DFT results

Calculations on the cesium mercury aluminum iodide CsHgAl2I8 [P-3] with HSE06 yield a sizes of the largest moments within atomic spheres (Hg) of 0.38 μB.
With r²SCAN, we obtain for the Sr-Ca-La compound Sr5Ca6La [Immm] a formation energy of 0.04 eV/atom.
Calculations on the La-Pd-Ag compound La3Pd6Ag2 [Im-3m] with r²SCAN yield a plasma frequency of 1.66 eV, a rms Fermi velocity of 3.51 ×10⁵ m/s and a resistivity times mean free path of 68.7 ×10⁻¹⁶ Ω m².
Calculations on the Hf-Rh-Cu compound Hf2RhCu [P4/mmm] with r²SCAN yield a nearest neighbours (Hf–Cu) of 2.80 Å and a nearest neighbours (Hf–Rh) of 2.81 Å.
Calculations on the Ti-V-Al compound Ti6VAl3 [P2_1/m] with r²SCAN yield an electrons per atom (filled shells, Ti 3d) of 3.0, a band centre from the Fermi level (filled shells, Ti 3d) of -1.37 eV, an electrons per atom (filled shells, V 3d) of 3.8, a band centre from the Fermi level (filled shells, V 3d) of -1.62 eV, an electrons per atom (filled shells, Al 3p) of 2.5 and a band centre from the Fermi level (filled shells, Al 3p) of -2.64 eV.
With HSE06, we obtain for the vacancy-oxygen pair (V_Ge–O_i) in zinc-blende SiGe (chemically ordered alloy) (remark: the host may rearrange around v_Ge–O_i(-1); v_Ge–O_i can rearrange into a lower defect; v_Ge(-1) can rearrange into a lower defect) a binding energy (positive if they attract) (v_Ge(-1) + O_i(0) → v_Ge–O_i(-1)) of 2.48 eV.
Calculations on the cesium praseodymium actinium oxide Cs3PrAc2O6 [C2/m] with r2SCAN shifted to the HSE06 gap (remark: 4f levels left out) yield an onset of direct absorption at 1 per μm of 4.04 eV, a theoretical onset above band gap of 0.19 eV, an onset of direct absorption at 10 per μm of 5.33 eV, a direct absorption at 589 nm of 0.00 per μm and an efficiency of an ideal solar cell 0.5 μm thick by direct absorption of 0.0 %.
With r²SCAN, we obtain for SnWO4 [Pnna] (temperature: 900, carriers: electrons, doping: 19) a ratio of the best axis's peak power factor with electrons at 900 K by AMSET to the worst axis's at that doping of 48.2, a peak figure of merit with electrons at 900 K for an assumed lattice of 0.24, an electrons' deformation potential of 3.9 eV, an electronic permittivity, as AMSET was given it of 6.4, a polar phonon's effective energy of 54 meV and a longitudinal modulus, as AMSET was given it of 140 GPa.
Calculations on 99Ru Mössbauer spectroscopy of Sc-Ru-Ag compound Sc2RuAg [P4/mmm] with r²SCAN yield an isomer shift against Ru metal (Ru) of -0.01 mm/s, a quadrupole coupling (Ru) of 0.54 mm/s, a field gradient Vzz (Ru) of 7.02 ×10²¹ V/m² and a field gradient's asymmetry (Ru) of 0.00.
Calculations on CaMg2OsH8 [P-3m1] with r2SCAN shifted to the HSE06 gap yield a refractive index at 589 nm (across c) of 2.14 and a refractive index at 589 nm (along c) of 2.11.
With r²SCAN, we obtain for the cesium rubidium silver antimonide Cs3Rb2AgSb2 [R-3m] a formation energy of -0.54 eV/atom.
With r²SCAN, we obtain for SrRuIrAs2 [I-4m2] a field gradient Vzz (As) of 4.67 ×10²¹ V/m², a field gradient's asymmetry (As) of 0.58, a quadrupole coupling size (As) of 35.1 MHz and a highest NQR line (As) of 18.5 MHz.
Calculations on interstitial Al in amorphous La2Si2O7 with HSE06 (remark: this method missed its lab check; a learned potential made the glass; only 2 of 6 sites gave a value) yield a standard deviation over sites of the vertical level above valence band (charge +2 to +1) of 0.10 eV.
Calculations on the cobalt aluminum silicide Co4Al5Si [C2/m] with r²SCAN yield a states at the Fermi level of 0.54 per eV per atom.
With HSE06, we obtain for orthorhombic CaGe2O5(100) (terminated by 2 O over Ca, from the bulk band edges) a surface electron affinity of 3.24 eV.
Calculations on mobile electrons in Rb2Sr(SeO4)2 [R-3m] with r2SCAN + spin-orbit coupling yield a Seebeck coefficient at 900 K (doping 1e+18 per cm³) of -555 μV/K, a Seebeck coefficient at 900 K (doping 1e+19 per cm³) of -358 μV/K and a Seebeck coefficient at 900 K (doping 1e+20 per cm³) of -174 μV/K.
With r²SCAN, we obtain for the yttrium nickel iridium arsenide Y2Ni3IrAs4 [P-4m2] a states at Fermi level with spin-orbit coupling of 0.44 per eV per atom.
Calculations on the strontium iridium silicide SrIrSi2 [Cmcm] with r²SCAN yield an interband ε2 (3 eV) of 8.7 and an interband ε2 (5 eV) of 6.0.
Calculations on the magnesium mercury sulfide MgHgS2 [P-4m2] with r²SCAN yield an electronic permittivity by r2SCAN of 5.64.
Calculations on the rubidium neodymium technetium oxide RbNdTc2O6 [R3] with r²SCAN yield a density of 6.94 g/cm³.
With r²SCAN, we obtain for RuW3Ni2Cu2Al8 [Fmmm] a density of 8.482 g/cm³, a mean distance to the nearest neighbour of 2.518 Å, a lattice constant a of 6.446 Å, a lattice constant b of 11.48 Å, a lattice constant c of 11.78 Å and a mean distance from Ru to its 14 nearest neighbours of 2.814 Å.
With r²SCAN, we obtain for YMnNi2 [R-3m] a plasma frequency of 3.27 eV, a rms Fermi velocity of 3.75 ×10⁵ m/s, a resistivity times mean free path of 18.2 ×10⁻¹⁶ Ω m², a lowest plasma frequency of 2.45 eV, a highest plasma frequency of 3.60 eV and a resistivity times mean free path along best axis of 15.0 ×10⁻¹⁶ Ω m².
With r²SCAN, we obtain for Li8GeO6 [P6_3cm] (calculated at 600 K) a lattice thermal conductivity of 3.8 W/(m K), an isotopically pure lattice thermal conductivity of 3.9 W/(m K), a lattice thermal conductivity in 100 nm grains of 3.3 W/(m K), a lattice thermal diffusivity of 0.94 mm²/s, an isochoric heat capacity of 4.07 MJ/(m³ K) and a heat capacity weighted anharmonic linewidth percent of frequency of 6.1.
With PBEsol, we obtain for PtNi3S6 [R-3] (R-3 order with 12% unlike pairs) a formation energy of -0.38 eV/atom.
Calculations on Mn4(PO4)3 [P-1] with r2SCAN+U yield an energy above hull of 36 meV/atom and a density of 3.33 g/cm³.
With r2SCAN+rVV10, we obtain for I-42m Cu2CdSiTe4(110) with a Pn-3m Cu2O(110) overlayer a shortest distance across of 1.91 Å.
Calculations on the magnesium chromium antimonide Mg14CrSb [P-6m2] with r²SCAN yield a largest spin moment within a sphere of 4.09 μB.
Calculations on a hydrogen interstitial defect in BaSi4O9 [P321] (in the growth regime where the defect forms most readily) with r2SCAN with HSE06 band edges yield a formation energy with Fermi level in mid gap of 1.66 eV.
Calculations on CsAu2Cl2I [P2_1/m] with HSE06 yield an electron effective mass of 0.52 m_e.
Calculations on the Im-3m Mo(110)/P4_2/nmc ZrO2(001) interface, coincidence cell 3 with r2SCAN+rVV10 with HSE06 band edges (remark: this method failed a lab check: a barrier's change between two metals on one substrate) yield an electron barrier of 1.42 eV and a hole barrier of 4.27 eV.
With r2SCAN+rVV10 with HSE06 band edges, we obtain for a F-43m AlSb(111)B/R-3 MgTiO3(0001) junction a valence offset (film less substrate) of 4.42 eV and a conduction offset (film less substrate) of 0.71 eV.
With HSE06, we obtain for S vacancy in Mg3HgS4 [Pmn21] (site 4b at 0.24 0.34 0.13) (remark: further charges may be stable) a transition level above valence band (+2/0) of 1.77 eV and a transition level below conduction band (+2/0) of 1.46 eV.